Computed values

Q: What does r²SCAN give for ScInAlN₃ (space group P2/m, No. 10)?
A: The lattice constant a is 5.428 Å, the lattice constant b is 3.129 Å and the lattice constant c is 7.669 Å.

Task: estimate the HSE result for KSn₃As₃ (space group Pnma, No. 62).
Answer: calculated least direct gap 1.11 eV, calculated band gap with spin-orbit coupling 0.86 eV and calculated least direct gap with spin-orbit coupling 1.09 eV

Task: estimate the r²SCAN result for cubic barium fluoride.
Answer: shear modulus 26 GPa and Young's modulus 67 GPa
Experiment gives it a shear modulus of 25.2 GPa and a Young's modulus of 65 GPa (cubic, polycrystal, 293 K).

Q: What does r2SCAN+SOC give for ScCrNi₄ (space group F-43m, No. 216)?
A: The orbital moments (spins along a, Cr) is -0.019 μB and the orbital moments (spins along a, Ni) is 0.034 μB.

Q: What does r²SCAN give for Sc₃Cu₂Ga (space group P-3m1, No. 164)?
A: The plasma frequency is 3.69 eV, the rms Fermi velocity is 3.66 ×10⁵ m/s, the resistivity times mean free path is 14.0 ×10⁻¹⁶ Ω m², the lowest plasma frequency is 3.55 eV, the highest plasma frequency is 3.76 eV and the resistivity times mean free path along best axis is 13.6 ×10⁻¹⁶ Ω m².

Q: What does r²SCAN give for Nb₂Ni (space group Fmmm, No. 69)?
A: The share of the positive part of the expansion at 300 K that modes with a negative Grüneisen parameter cancel, by r2SCAN is 0.00 %, the mean linear thermal expansion at 300 K in the full quasi-harmonic approximation by r2SCAN is 8.9 10⁻⁶/K and the thermal stress on silicon for each kelvin (from the expansion by r2SCAN) is 1.57 MPa/K.

Q: What does r2SCAN+rVV10 with HSE06 band edges give for Cmce Ta3I7(110) on Immm Sr2PdO3(001)?
A: The valence offset (film less substrate) is 0.05 eV and the conduction offset (film less substrate) is -0.74 eV.

Q: What does r²SCAN give for HfMnRh6 (space group P4/mmm)?
A: The quadrupole coupling size (Mn) is 2.62 MHz and the highest NQR line (Mn) is 0.786 MHz.

Q: What does GGA-PBEsol give for BaPd₂O₃ (space group Cmmm, No. 65)?
A: The volume is 15.8 Å³/atom.

Q: What does r2SCAN+rVV10 give for BaThAs₂ (space group R-3m, No. 166)?
A: The field gradient Vzz (Ba) is -5.72 ×10²¹ V/m², the field gradient's asymmetry (Ba) is 0.00, the quadrupole coupling size (Ba) is 32.7 MHz, the highest NQR line (Ba) is 16.3 MHz, the field gradient Vzz (Th) is 7.05 ×10²¹ V/m² and the field gradient's asymmetry (Th) is 0.00.

Task: estimate the r²SCAN result for Zr₂CoGa₈ (space group P4/mmm, No. 123).
Answer: interband ε2 (0.5 eV) 60, interband ε2 (0.75 eV) 46, interband ε2 (1 eV) 37, interband ε2 (1.25 eV) 33, interband ε2 (1.5 eV) 24 and interband ε2 (2 eV) 23

Q: What does r²SCAN give for CaGa₄S₇ (space group Pmn2₁, No. 31)?
A: The elastic constant (C11) is 51.0 GPa, the elastic constant (C12) is 13.6 GPa, the elastic constant (C13) is 7.0 GPa, the elastic constant (C22) is 60.1 GPa, the elastic constant (C23) is 0.9 GPa and the elastic constant (C33) is 53.7 GPa.